r2SCAN meta-GGA predicts that Ce2CuMnS5 [Cmc2_1, #36] has a Ce 5d partial density of states at the Fermi level per eV per Ce atom of 0.13, a Ce 4f partial density of states at the Fermi level per eV per Ce atom of 2.59, a Cu 3d partial density of states at the Fermi level per eV per Cu atom of 0.58, a Mn 3d partial density of states at the Fermi level per eV per Mn atom of 0.40 and a S 3p partial density of states at the Fermi level per eV per S atom of 0.32.